Calculated properties

PaNSe (P4/nmm); r²SCAN+rVV10; net magnetisation per formula unit: 0.00 Bohr magnetons
KCuCoO<sub>3</sub> (C2/c); DFT-r2SCAN; magnetic moment per formula unit: 0.00 μB
MnOs<sub>3</sub> (P-6m2); DFT-r2SCAN; net moment per formula unit: 0.00 μB
TeSe<sub>4</sub> (Cc); r²SCAN+rVV10; total spin moment: 0.00 μB/formula unit
ZnSiCO (R3m); DFT-r2SCAN; net magnetic moment: 0.00 μB per formula unit
CrRh<sub>3</sub> (Pm-3m); DFT-r2SCAN; total magnetization: 0.00 μB per formula unit
elpasolite Cs<sub>2</sub>KCoF<sub>6</sub>; DFT-r2SCAN (remark: other calculations of this phase find no net moment); total magnetic moment: 4.0 μB/formula unit
CaHg<sub>16</sub>Be<sub>15</sub>Te<sub>32</sub> (I-4); HSEsol; total spin moment: 0.00 μB per formula unit